{"compound": "LaPtO3", "space_group": "C2/m", "method": "r²SCAN", "energy above hull [meV/atom]": 52, "cohesive energy [eV/atom]": 5.81, "density [g/cm³]": 9.32, "formation energy with spin-orbit coupling [eV/atom]": -2.194}